With r2SCAN, we obtain for La2ZnIn [Pmm2] an energy above hull of 39 meV/atom, a cohesive energy of 3.40 eV/atom, a states at Fermi level of 0.81 per eV per atom, an unenhanced Sommerfeld coefficient of 7.60 mJ/(mol K²) and a density of 6.75 g/cm³.

With r2SCAN, we obtain for CoCrV2 [P4/mmm, No. 123] an energy above hull of 42 meV/atom, a cohesive energy of 4.47 eV/atom, a states at Fermi level of 0.77 per eV per atom, an unenhanced Sommerfeld coefficient of 7.28 mJ/(mol K²) and a density of 7.27 g/cm³.

Calculations on AgPd2La [Pmmn, No. 59] with r2SCAN yield an energy above hull of 64 meV/atom, a cohesive energy of 4.33 eV/atom, a states at Fermi level of 0.42 per eV per atom, an unenhanced Sommerfeld coefficient of 4.00 mJ/(mol K²) and a density of 9.29 g/cm³.

With r2SCAN, we obtain for AuCo3N [Pm-3m, No. 221] an energy above hull of 23 meV/atom, a cohesive energy of 4.46 eV/atom, a states at Fermi level of 0.36 per eV per atom, an unenhanced Sommerfeld coefficient of 4.25 mJ/(mol K²), a density of 11.51 g/cm³ and a formation energy with spin-orbit coupling of 0.014 eV/atom.

Calculations on Pd4La2GeAs3 [P-4m2, No. 115] with r2SCAN yield an energy above hull of 39 meV/atom, a cohesive energy of 4.67 eV/atom, a states at Fermi level of 0.38 per eV per atom, an unenhanced Sommerfeld coefficient of 8.9 mJ/(mol K²) and a density of 8.48 g/cm³.

Calculations on YSr4Se5 [I4/m, No. 87] with r2SCAN+rVV10 yield an energy above hull of 36 meV/atom, a cohesive energy of 4.85 eV/atom, a states at Fermi level of 0.26 per eV per atom, an unenhanced Sommerfeld coefficient of 6.1 mJ/(mol K²) and a density of 4.85 g/cm³.

With r2SCAN, we obtain for CdPd2Zr [Fm-3m, No. 225] an energy above hull of 3 meV/atom, a cohesive energy of 4.36 eV/atom, a states at Fermi level of 0.61 per eV per atom, an unenhanced Sommerfeld coefficient of 5.76 mJ/(mol K²) and a density of 9.83 g/cm³.

With r2SCAN, we obtain for K3NaIr2O9 [P63/mmc] an energy above hull of 0.0 meV/atom, a cohesive energy of 4.12 eV/atom, a states at Fermi level of 0.50 per eV per atom, an unenhanced Sommerfeld coefficient of 17.8 mJ/(mol K²), a density of 5.02 g/cm³ and a formation energy with spin-orbit coupling of -1.233 eV/atom.

With r2SCAN, we obtain for Al2Au3Sr [Cmcm, No. 63] an energy above hull of 0.0 meV/atom, a cohesive energy of 3.90 eV/atom, a states at Fermi level of 0.40 per eV per atom, an unenhanced Sommerfeld coefficient of 5.70 mJ/(mol K²), a density of 9.67 g/cm³ and a formation energy with spin-orbit coupling of -0.722 eV/atom.

Calculations on ZnCa12Sr3 [P4/mmm, No. 123] with r2SCAN yield an energy above hull of 64 meV/atom, a cohesive energy of 1.96 eV/atom, a states at Fermi level of 1.20 per eV per atom, an unenhanced Sommerfeld coefficient of 45.1 mJ/(mol K²) and a density of 1.97 g/cm³.

With r2SCAN, we obtain for Ni5PdPt6 [Immm] an energy above hull of 17 meV/atom, a cohesive energy of 5.23 eV/atom, a states at Fermi level of 0.97 per eV per atom, an unenhanced Sommerfeld coefficient of 27.4 mJ/(mol K²), a density of 16.13 g/cm³ and a formation energy with spin-orbit coupling of -0.103 eV/atom.

With r2SCAN, we obtain for Mn2C [Pbcn, No. 60] an energy above hull of 25 meV/atom, a cohesive energy of 4.74 eV/atom, a states at Fermi level of 0.52 per eV per atom, an unenhanced Sommerfeld coefficient of 3.66 mJ/(mol K²) and a density of 6.43 g/cm³.

Calculations on ordered W0.25Mo0.75B [Imm2, No. 44] with r2SCAN yield an energy above hull of 0.0 meV/atom, a cohesive energy of 6.70 eV/atom, a states at Fermi level of 0.31 per eV per atom, an unenhanced Sommerfeld coefficient of 1.46 mJ/(mol K²), a density of 10.37 g/cm³ and a formation energy with spin-orbit coupling of -0.485 eV/atom.

With r2SCAN, we obtain for Cu7Ni5Ca [Imm2, No. 44] an energy above hull of 36 meV/atom, a cohesive energy of 4.06 eV/atom, a states at Fermi level of 0.54 per eV per atom, an unenhanced Sommerfeld coefficient of 16.6 mJ/(mol K²) and a density of 8.03 g/cm³.

Calculations on Ga10NiSr3 [Pmmm, No. 47] with r2SCAN yield an energy above hull of 34 meV/atom, a cohesive energy of 3.23 eV/atom, a states at Fermi level of 0.39 per eV per atom, an unenhanced Sommerfeld coefficient of 12.9 mJ/(mol K²) and a density of 5.72 g/cm³.

With r2SCAN, we obtain for Co3Fe5 [Imm2, No. 44] an energy above hull of 29 meV/atom, a cohesive energy of 4.84 eV/atom, a states at Fermi level of 0.36 per eV per atom, an unenhanced Sommerfeld coefficient of 6.80 mJ/(mol K²) and a density of 8.28 g/cm³.